First-principles data

| compound | space group | method | result |
|---|---|---|---|
| EuSnF7 | P21 | r2SCAN shifted to the HSE06 gap | refractive index at 589 nm in a direction 19° from the a axis 1.41; index of refraction for b-polarized light (589 nm) 1.42; n(589 nm) at 31° from c 1.43 |
| Ra3Tc2O8 | R-3m | DFT (r2SCAN) | n(Tc 4d) per atom summed over filled states 4.7; technetium 4d band centre (filled states only, valence band top at zero) -5.08 eV; n(O 2p) per atom summed over filled states 5.0; oxygen 2p band centre (filled states only, valence band top at zero) -4.47 eV |
| LiZn4P3 | R-3m | DFT (r2SCAN) | n(Zn 3d) per atom summed over filled states 10; zinc 3d band centre (filled states only, valence band top at zero) -7.47 eV; n(P 3p) per atom summed over filled states 4.8; phosphorus 3p band centre (filled states only, valence band top at zero) -3.09 eV |
| Au14ZnSn | P4/mmm | DFT (r2SCAN) | average QTAIM atomic volume of Au 18.2 Å³; average QTAIM atomic volume of Zn 11.9 Å³; average QTAIM atomic volume of Sn 16.1 Å³ |
| ZnAlON | Pca21 | GW (G0W0@r2SCAN) | theoretical band gap 4.35 eV |
| YScN2 | R-3m | DFT (r2SCAN) | nearest-neighbour Sc–N distance 2.31 Å; nearest-neighbour Y–N distance 2.40 Å |
| Ba4Mg3In2 | C2/m | DFT (r2SCAN) | Drude plasma energy ħΩ_p 1.93 eV; vF,rms 3.06 ×10⁵ m/s; ρ·λ 44.2 ×10⁻¹⁶ Ω m²; ħω_p,min 1.41 eV; maximum plasma energy ħω_p 2.41 eV; ρ × λ (best axis) 30.6 ×10⁻¹⁶ Ω m² |
| P21/c Pt5Se4(001)/Pnnm PtGe2(101) stack | - | r2SCAN+rVV10 | smallest cross-interface atomic separation 2.49 Å |